Mg2AgInS4 [Fmm2]
functional: AM05
conventional cell volume: 762.6 Å³
number of atoms in the cell: 32

Zr4ZnSb [P4/mcc]
functional: PET-MAD-S 1.6 (machine-learned potential)
conventional cell volume (Z = 2): 259.0 Å³

NaAgHgSiSeTe3 [P1]
functional: DFT-LDA
conventional cell volume: 223.5 Å³
number of atoms in the cell: 8

IrIn8Ga24P31 [R3m]
functional: r²SCANh
conventional cell volume (hexagonal axes): 4124 Å³
number of formula units Z: 3
volume per atom: 21.48 Å³

BaGeO3 [Amm2]
functional: MACE-MPA-0 (machine-learned potential)
conventional cell volume (Z = 2): 148.5 Å³
volume per atom: 14.85 Å³

Ga3Sc2In2N7 [I4/mmm]
functional: PET-OMat-S (machine-learned potential)
conventional cell volume (28 atoms): 318.3 Å³

MgFeO2 [I4_1/amd]
functional: hybrid DFT (HSE06)
conventional cell volume (16 atoms): 155.2 Å³
volume per atom: 9.700 Å³

InGaN2 [P3m1]
functional: GFN1-xTB (tight binding)
conventional cell volume: 59.91 Å³
number of formula units Z: 1